Calculated properties

With r²SCAN, we obtain for KCoO2 [R-3m] a cell volume (hexagonal axes, 12 atoms) of 132.4 Å³.
With EAM (force field), we obtain for CoPt12Ni3 [P4/mmm] a volume of the conventional unit cell (Z = 1) of 222.3 Å³.
Calculations on tin(IV) oxide [Ibam] with rigid-ion Morse (force field) yield a unit cell volume of 626.1 Å³ and a number of atoms in the cell of 36.
With HSE, we obtain for LiO2 [Pbca] a unit cell volume of 228.2 Å³ and a number of atoms in the cell of 24.
With r²SCAN, we obtain for Ba3SrNb2O9 [P-3m1] a cell volume (Z = 1) of 235.0 Å³.
With HSE, we obtain for Zr2TiCu [P4/mmm] a unit-cell volume (4 atoms) of 75.38 Å³ and a volume per atom of 18.84 Å³.
With MS-PBEl, we obtain for YbI2 [Pnnm] a unit cell volume of 256.7 Å³ and a number of atoms in the cell of 6.
With GGA-PBE, we obtain for TiTaSi2 [Immm] a cell volume V (Z = 2) of 122.3 Å³.
Calculations on La3Cu8Ga3 [C2/m] with r²SCAN yield a conventional cell volume (Z = 2) of 498.1 Å³ and a volume per atom of 17.79 Å³.
Calculations on TiWO4 [Pnc2] with r²SCAN yield a cell volume V of 129.9 Å³ and a number of formula units Z of 2.
Calculations on Zr5AgHg2 [P4_2/mcm] with GGA-PBEsol yield a cell volume (16 atoms) of 326.4 Å³.
With CHGNet 0.3.0 (machine-learned potential), we obtain for Ce2ZrO6 [Immm] a volume of the conventional unit cell of 231.1 Å³, a number of atoms in the cell of 18 and a volume per atom of 12.84 Å³.